First-principles data

[r²SCAN+U] CoRh2TeO8 (space group Cmmm, orthorhombic): size of the spin moment per cobalt atom with spin-orbit interaction included = 2.78 Bohr magnetons, size of the spin moment per rhodium atom with spin-orbit interaction included = 0.36 Bohr magnetons